Computed values

tetragonal InSe$_2$Tl (I4/mcm) / HSE06+SOC / undoped conductivity σ along lattice vector a divided by scattering time τ at 600 K 0.00064 ×10¹⁸ per Ω m s / undoped conductivity σ along lattice vector a divided by scattering time τ at 900 K 0.020 ×10¹⁸ per Ω m s / conductivity-to-relaxation-time ratio (undoped, c direction, 600 K) 0.00047 ×10¹⁸ per Ω m s / conductivity-to-relaxation-time ratio (undoped, c direction, 900 K) 0.017 ×10¹⁸ per Ω m s
CoNiS$_4$ (P2$_1$/c) / HSE06 / computed energy gap 0.0 eV
Ba$_3$Mg (Cmcm) / r²SCAN / computed energy gap 0.0 eV
BiCuLa$_2$S$_5$ (Pnma) / r²SCAN / phonon contribution to the Helmholtz free energy (T = 50 K) 30 meV atom⁻¹ / phonon contribution to the Helmholtz free energy (T = 100 K) 25 meV atom⁻¹ / phonon contribution to the Helmholtz free energy (T = 200 K) 4 meV atom⁻¹ / phonon contribution to the Helmholtz free energy (T = 298 K) -28 meV atom⁻¹ / phonon contribution to the Helmholtz free energy (T = 600 K) -168 meV atom⁻¹ / phonon contribution to the Helmholtz free energy (T = 1000 K) -413 meV atom⁻¹
bixbyite In$_2$O$_3$, Ga$_\text{In}$-O$_\text{i}$ associate / HSE06 (remark: Ga_In–O_i(-2) is lower with its parts further apart; at or just beyond a band edge in HSE06) / ε(-2/0) − E$_v$ 2.79 eV / E$_c$ − ε(-2/0) -0.19 eV
Rh$_9$Sb$_3$Si$_2$Y$_3$ (P$\bar{6}$2m) / r²SCAN / average Bader volume of Y 13.9 Å3 / average Bader volume of Rh 18.6 Å3 / average Bader volume of Si 11.4 Å3 / average Bader volume of Sb 18.9 Å3
C6H9F6NdO9 (P-1) / r²SCAN+rVV10 / elastic constant C$_{44}$ 10.3 GPa / elastic constant C$_{55}$ 12.0 GPa / elastic constant C$_{66}$ 14.5 GPa / elastic constant C$_{14}$ 1.2 GPa / elastic constant C$_{15}$ -0.5 GPa / elastic constant C$_{16}$ 4.8 GPa
Y2Cu3ZnGe4 (P-4m2) / r²SCAN / ⟨ε$_2$^inter⟩ (800–2500 nm) 24